At the r²SCAN+rVV10 level, Fe2KRbSe4 (C2) shows a net moment of 0.00 μB per formula unit.
According to HSE06, Ba2AsI (R-3m) has a net moment of 0.00 μB per formula unit.
At the PBEsol level, MnTiLa2S6 (Fm-3m) (remark: another spin order may be lower) shows a net moment of 2.86 μB per formula unit.
According to r2SCAN, Ba2SrWO6 (F-43m) has a net moment of 0.00 μB per formula unit.